DFT results

When Ba3NiFe2O9 (space group P6_3/mmc, hexagonal) is calculated with r²SCAN, the unit-cell volume is 375.6 Å³ and the number of atoms in the cell is 30.

When TaRuNiAl (space group F-43m, cubic) is calculated with r2SCAN+rVV10, the unit-cell volume (Z = 4) is 223.2 Å³.